[r2SCAN+rVV10 with HSE06 band edges] P6/mmm yttrium disilicide (101̄1)/Fdd2 gold(III) oxide (010) (remark: this method failed a lab check: a barrier's change between two metals on one substrate): electron injection barrier = 1.64 eV, hole injection barrier = 0.86 eV
[r2SCAN+rVV10 with HSE06 band edges] Im3̄m tantalum(111)/P6₃/mmc scandium oxysulfide (0001) (remark: this method failed a lab check: a barrier's change between two metals on one substrate): electron injection barrier = 0.76 eV, hole injection barrier = 2.48 eV
[r2SCAN+rVV10 with HSE06 band edges] I4₁/amd yttrium disilicide (103)/F4̄3m boron phosphide (110) (remark: this method failed a lab check: a barrier's change between two metals on one substrate): electron injection barrier = 1.41 eV, hole injection barrier = 0.54 eV
[r2SCAN with hybrid band edges] a-Zr₀.₉Ta₀.₁O₂.₀₅ gate dielectric on 4H-SiC (remark: a learned potential made the glass; this method failed a lab check: barrier for electrons): electron barrier height = 0.214 eV
[r2SCAN+rVV10 with HSE06 band edges] Fm3̄m gold(111)/Pnna bismuth tantalate (100), coincidence cell 2 (remark: this method failed a lab check: a barrier's change between two metals on one substrate): electron injection barrier = 1.71 eV, hole injection barrier = 2.50 eV
[r2SCAN with hybrid band edges] a-Al₀.₇Si₀.₃O₁.₂N₀.₃ gate dielectric on gallium nitride (remark: a learned potential made the glass; this method failed a lab check: barrier for electrons): electron barrier height = 2.714 eV
[r2SCAN+rVV10 with HSE06 band edges] monolayer WSSe (S side down) on NiSi2(110) (remark: this method failed a lab check: a barrier's change between two contacts, against spectra): electron injection barrier = 0.885 eV, hole injection barrier = 1.04 eV
[r2SCAN+rVV10 with HSE06 band edges] P6₃/mmc lanthanum(0001)/F4̄3m boron arsenide (110) (remark: this method failed a lab check: a barrier's change between two metals on one substrate): electron injection barrier = 1.38 eV, hole injection barrier = 0.372 eV
[r2SCAN+rVV10 with HSE06 band edges] zirconia(100) (polar orthorhombic hafnia structure)–iridium(001) interface: electron injection barrier = 2.11 eV
[r2SCAN with HSE06 band edges] europium disilicide/silicon(001) Schottky junction (remark: this method failed its lab check): electron injection barrier = 0.50 eV, hole injection barrier = 0.61 eV
[r2SCAN+rVV10 with HSE06 band edges] P4/mmm titanium aluminide (110)/P3̄m1 CaZn₂As₂(101̄1) (remark: this method failed a lab check: a barrier's change between two metals on one substrate): electron injection barrier = 0.58 eV, hole injection barrier = 0.63 eV
[r2SCAN+rVV10 with HSE06 band edges] molybdenum disulfide monolayer contacted by platinum ditelluride (remark: this method failed a lab check: a barrier's change between two contacts, against spectra): electron injection barrier = 0.346 eV, hole injection barrier = 1.73 eV
[r2SCAN+rVV10 with HSE06 band edges] Fd3̄m LaRh₂(100)/P4₂/nmc zinc phosphide (001) (remark: this method failed a lab check: a barrier's change between two metals on one substrate): electron injection barrier = 0.65 eV, hole injection barrier = 0.52 eV
[r2SCAN with HSE06 band edges] Hf3Rh5 on AlP(001) (remark: this method failed its lab check): electron injection barrier = 0.71 eV, hole injection barrier = 1.55 eV
[r2SCAN with HSE06 band edges] Ti₂Pd₃/InGaAs₂(110) Schottky junction (remark: this method failed its lab check): electron injection barrier = -0.07 eV, hole injection barrier = 0.59 eV
[r2SCAN with HSE06 band edges] titanium aluminide/boron arsenide (001) Schottky junction (remark: this method failed a lab check: a barrier's change between two contacts on one III–V crystal; this method failed a lab check: a barrier's change between two nitrides or other such compounds on Si or Ge): electron injection barrier = 1.12 eV, hole injection barrier = 0.642 eV
[r2SCAN with HSE06 band edges] Sc on In2AsP(001) (remark: this method failed a lab check: a barrier's change between two contacts on one III–V crystal; this method failed a lab check: a barrier's change between two nitrides or other such compounds on Si or Ge): electron injection barrier = -0.27 eV, hole injection barrier = 1.02 eV
[r2SCAN+rVV10 with HSE06 band edges] platinum diselenide monolayer contacted by rhodium(111) (remark: this method failed a lab check: a barrier's change between two contacts, against spectra): electron injection barrier = 1.15 eV, hole injection barrier = 0.587 eV
[r2SCAN+rVV10 with HSE06 band edges] P6₃/mmc magnesium(0001)/P4₁2₁2 silica(001) (remark: this method failed a lab check: a barrier's change between two metals on one substrate): electron injection barrier = 2.31 eV, hole injection barrier = 5.24 eV [lab value: Mg on SiO2 (amorphous): Schottky barrier for electrons 2.25 eV (film, photoresponse)]
[r2SCAN+rVV10 with HSE06 band edges] Pm3̄m ScPd₃(100)/P4̄3m copper niobium selenide (100) (remark: this method failed a lab check: a barrier's change between two metals on one substrate): electron injection barrier = 0.66 eV, hole injection barrier = 1.48 eV
[r2SCAN+rVV10 with HSE06 band edges] Fm3̄m gold(110)/Pmn2₁ Cu₂HgSiS₄(010) (remark: this method failed a lab check: a barrier's change between two metals on one substrate): electron injection barrier = 0.566 eV, hole injection barrier = 1.07 eV
[r2SCAN with HSE06 band edges] Hf2Si on Si(111), with segregated Ga (remark: this method failed its lab check): electron injection barrier = 0.59 eV, hole injection barrier = 0.53 eV
[r2SCAN with HSE06 band edges] Be2Fe on Si(110) (remark: this method failed its lab check): electron injection barrier = 0.40 eV, hole injection barrier = 0.72 eV
[r2SCAN+rVV10 with HSE06 band edges] Fm-3m Cu(100) on P42/nmc ZrO2(001) (remark: this method failed a lab check: a barrier's change between two metals on one substrate): electron injection barrier = 1.09 eV, hole injection barrier = 4.60 eV [lab value: Cu on ZrO2: Schottky barrier for electrons 3.25 eV (ALD film on (100) Si, internal photoemission)]